Calculations on Cs2I6KMn (P-3m1, #164) with r²SCAN+U+rVV10 yield a magnetic moment on the manganese atom of 4.42 μB and a magnetic moment on the iodine atom of -0.07 μB.

Calculations on CaZrFe4Si4 (P4/mmm) with r²SCAN yield a magnetic moment on the zirconium atom of 0.08 μB and a magnetic moment on the iron atom of 2.52 μB.

With r²SCAN, we obtain for F6GdHgNa (P3, #143) a magnetic moment on the gadolinium atom of 6.88 μB.

With r²SCAN+U+rVV10, we obtain for Br5K2Mn (I4mm, #107) a magnetic moment on the manganese atom of 4.00 μB.

With r²SCAN, we obtain for CuMnO6Pt (P-31c, #163) a magnetic moment on the copper atom of 0.91 μB.

Calculations on Mn3Co20B6 (Fm-3m) with r²SCAN yield a magnetic moment on the boron atom of -0.14 μB.

Calculations on Ba2CaMnN4 (Pbca, #61) with r²SCAN yield a magnetic moment on the manganese atom of 0.79 μB.

Calculations on CoGaRh2 (P4/mmm, #123) with r²SCAN yield a magnetic moment on the rhodium atom of 0.49 μB and a magnetic moment on the cobalt atom of 2.29 μB.

Calculations on O8Pt3Zn (R-3m, #166) with r²SCAN+rVV10 yield a magnetic moment on the zinc atom of 0.08 μB and a magnetic moment on the platinum atom of 0.18 μB.

Calculations on Co2Sb2ScTi (Pmn2_1, #31) with r²SCAN yield a magnetic moment on the titanium atom of -0.06 μB.

Calculations on Ni2Sc5Sn (I4/mcm, #140) with r²SCAN yield a magnetic moment on the nickel atom of -0.05 μB.